DFT results

Compound	Space group	Case	measured	Theory	Conduction band minimum below the vacuum level [eV]
NaMg2AlS4	I-42m	(100) surface, 12.0 Å film	-	HISS	3.51
tetragonal Sr₂CuInO₃S (100) surface	P4/nmm	Sr₂CuInO₃S termination above Sr₂CuInO₃S, from the bulk band edges	-	HSE06 hybrid DFT	1.90
monoclinic ordered Mg₀.₅Hg₀.₅S (101̄) surface	Cm	MgHgS₂ termination above MgHgS, from the bulk band edges	-	HSE06 hybrid DFT	4.58
orthorhombic Zn₂InTaN₄ (zinc indium tantalum nitride)	Pmn2₁	(110)-oriented surface, In termination above N, from the bulk band edges	-	r2SCAN meta-GGA	3.26
type-I clathrate Si (211) surface	-	a half layer of Si termination above Si, Si, 3 Si and 2 Si, from the bulk band edges	Si (cubic, Fd-3m): surface electron affinity 4.05 eV	HSE06 hybrid DFT	3.87
TlNO3-III	Pnma	(100) surface, ending in 2 O over N, from the bulk band edges	-	r2SCAN meta-GGA	3.47
orthorhombic Rb₂CdO₂ (rubidium cadmium oxide)	Pbcn	(001)-oriented surface, film thickness 9.4 Å	-	HSEsol	1.57
triclinic ordered Ge₀.₁₈₇₅Si₀.₈₁₂₅ (12̄3) surface	P1	GeSi₇ termination above Ge₂Si₆, from the bulk band edges	-	r2SCAN meta-GGA	4.39
monoclinic ordered Mg₀.₂₅Zn₀.₇₅O (010) surface	Cm	MgZn₃O₄ termination above MgZn₃O₄, from the bulk band edges	-	HSE06 hybrid DFT	3.73
tetragonal Nb₂RuPtSn₂ intermetallic	I4̄2d	(101)-oriented surface, a half layer of Pt termination above NbSn and Ru, from the bulk band edges	-	r2SCAN meta-GGA	3.94
trigonal Sn₃As₂S₆ (101̄1) surface	P3̄	film thickness 8.8 Å	-	HSE06 hybrid DFT	3.33